Formula  Symmetry  Functional  Remark  Enthalpy of formation [eV atom⁻¹]
Ba2ZnO3  Immm, #71  PBEsol  -  -2.19
Ca3Zn2Sn7  P2/m, #10  r²SCAN  -  -0.31
HfAlC  P63/mmc, #194  r²SCAN  -  -0.59
MgYAuAg  F-43m, #216  SevenNet-0 (machine-learned potential)  -  -0.56
MgGa6Al5Nb3O24  Cm, #8  r2SCANh  -  -2.73
ordered Cd0.4Zn0.6S0.8Se0.2  I-4m2, #119  MACE-MPA-0 (machine-learned potential)  -  -0.72
Y4BiP2  Cmcm  r2SCAN+rVV10  -  -1.43
Y2Pt2Sn  Cmmm, #65  r²SCAN  -  -1.18
SnGeSi8  Imm2  PBEsol  -  0.06
HfZr2Bi3  Cmcm, #63  r2SCAN+rVV10  -  -0.44
CaRhCuGe2  I-4m2, #119  r²SCAN  -  -0.57
Al2TaV3O13  C2/m, #12  r²SCAN  -  -2.79
half-Heusler TiNiSn  F-43m  LDA  -  -0.61
LiBi2InO6  R3, #146  r²SCAN  -  -1.39
RbK2P  Pm-3m  LDA  doubtful: it includes the strain energy of another functional's geometry  -0.05
Cu2CdGeTeSe3  Cm, #8  r2SCAN+rVV10  -  -0.34